Computed values

At the DFT-r2SCAN level, Ti6PtGa (Pm-3) shows a states at the Fermi level of 1.07 per eV per atom.
At the DFT-r2SCAN level, NiPt2Zn (No. 65) shows a states at the Fermi level of 0.56 per eV per atom.
According to DFT-r2SCAN, Sc4PdZn3 (P4/mmm) has a states at the Fermi level of 0.70 per eV per atom.
At the DFT-r2SCAN level, SrAuAl6 (No. 123) shows a states at the Fermi level of 0.21 per eV per atom.
According to DFT-r2SCAN, HfCuIn (No. 186) has a states at the Fermi level of 0.21 per eV per atom.
At the DFT-r2SCAN level, Mn2Fe3 (No. 15) shows a states at the Fermi level of 0.56 per eV per atom.
At the DFT-r2SCAN level, Mg3Rh4Si (R-3m) shows a states at the Fermi level of 0.29 per eV per atom.
At the DFT-r2SCAN level, Hf4NbSn3 (No. 140) shows a states at the Fermi level of 0.66 per eV per atom.
At the DFT-r2SCAN level, Ca5Ag2Si2 (No. 64) shows a states at the Fermi level of 0.53 per eV per atom.
According to DFT-r2SCAN, Zr5Ni (No. 123) has a states at the Fermi level of 0.98 per eV per atom.
According to DFT-r2SCAN, Ni9ZnAs2 (I4/mmm) has a states at the Fermi level of 0.59 per eV per atom.
At the DFT-r2SCAN level, Ti6AgIn5 (No. 65) shows a states at the Fermi level of 0.27 per eV per atom.
According to DFT-r2SCAN, U3Ta2NbC6 (No. 12) has a states at the Fermi level of 0.70 per eV per atom.
According to DFT-r2SCAN, Ca2Ni4IrSb3 (No. 115) has a states at the Fermi level of 0.75 per eV per atom.
According to DFT-r2SCAN, Ba4Cu3ScO9 (No. 223) has a states at the Fermi level of 0.096 per eV per atom.
At the DFT-r2SCAN level, Zr2NH2 (No. 164) shows a states at the Fermi level of 0.33 per eV per atom.